1. melt-quenched amorphous Co₀.₆₇P₀.₁₈Ti₀.₁B₀.₀₅: r2SCAN (remark: a learned potential made the glass) harmonic specific heat at 100 K 0.233 J/g·K, harmonic specific heat at 150 K 0.329 J/g·K, harmonic specific heat at 200 K 0.385 J/g·K, harmonic specific heat at 250 K 0.417 J/g·K, harmonic specific heat at 300 K 0.438 J/g·K, harmonic specific heat at 400 K 0.461 J/g·K
2. glassy S₀.₅₈Te₀.₁₉Sb₀.₁₈Ge₀.₀₅: r2SCAN+rVV10 (remark: a learned potential made the glass) harmonic specific heat at 500 K 0.354 J/g·K, harmonic specific heat at 600 K 0.357 J/g·K
3. glassy CH (atomic ratio C:H = 82:18, mass density 2.378 g cm⁻³): r2SCAN+rVV10 (remark: a learned potential made the glass) harmonic specific heat at 500 K 1.38 J/g·K, harmonic specific heat at 600 K 1.58 J/g·K
4. amorphous Cu75Y25: r2SCAN (remark: a learned potential made the glass) harmonic specific heat at 100 K 0.254 J/g·K, harmonic specific heat at 150 K 0.303 J/g·K, harmonic specific heat at 200 K 0.325 J/g·K, harmonic specific heat at 250 K 0.336 J/g·K, harmonic specific heat at 300 K 0.342 J/g·K, harmonic specific heat at 400 K 0.348 J/g·K
5. glassy Si₀.₆₄Mg₀.₂₉Al₀.₀₇O₁.₆₈: r2SCAN+rVV10 (remark: a learned potential made the glass) harmonic specific heat at 100 K 0.270 J/g·K, harmonic specific heat at 150 K 0.436 J/g·K, harmonic specific heat at 200 K 0.573 J/g·K, harmonic specific heat at 250 K 0.686 J/g·K, harmonic specific heat at 300 K 0.778 J/g·K, harmonic specific heat at 400 K 0.913 J/g·K
6. amorphous Zr85Ta9La6 oxide: r2SCAN+rVV10 (remark: a learned potential made the glass) harmonic specific heat at 100 K 0.167 J/g·K, harmonic specific heat at 150 K 0.261 J/g·K, harmonic specific heat at 200 K 0.334 J/g·K, harmonic specific heat at 250 K 0.387 J/g·K, harmonic specific heat at 300 K 0.426 J/g·K, harmonic specific heat at 400 K 0.474 J/g·K
7. amorphous Fe77P23: r2SCAN (remark: a learned potential made the glass) harmonic specific heat at 500 K 0.478 J/g·K, harmonic specific heat at 600 K 0.484 J/g·K
8. amorphous Zr71Au19Cu10: r2SCAN (remark: a learned potential made the glass) harmonic specific heat at 100 K 0.173 J/g·K, harmonic specific heat at 150 K 0.201 J/g·K, harmonic specific heat at 200 K 0.213 J/g·K, harmonic specific heat at 250 K 0.218 J/g·K, harmonic specific heat at 300 K 0.222 J/g·K, harmonic specific heat at 400 K 0.225 J/g·K
9. glassy S₀.₆₁Ge₀.₂₁Te₀.₁₈: r2SCAN+rVV10 (remark: a learned potential made the glass) harmonic specific heat at 100 K 0.242 J/g·K, harmonic specific heat at 150 K 0.307 J/g·K, harmonic specific heat at 200 K 0.347 J/g·K, harmonic specific heat at 250 K 0.372 J/g·K, harmonic specific heat at 300 K 0.388 J/g·K, harmonic specific heat at 400 K 0.406 J/g·K
10. glassy Se₀.₄₉Ge₀.₃₇Te₀.₁₄: r2SCAN+rVV10 (remark: a learned potential made the glass) harmonic specific heat at 100 K 0.208 J/g·K, harmonic specific heat at 150 K 0.248 J/g·K, harmonic specific heat at 200 K 0.267 J/g·K, harmonic specific heat at 250 K 0.278 J/g·K, harmonic specific heat at 300 K 0.284 J/g·K, harmonic specific heat at 400 K 0.290 J/g·K
11. glassy Ta₀.₆₁Zr₀.₂₆N₀.₁₃: r2SCAN (remark: a learned potential made the glass; some cells are partly ordered) harmonic specific heat at 500 K 0.178 J/g·K, harmonic specific heat at 600 K 0.179 J/g·K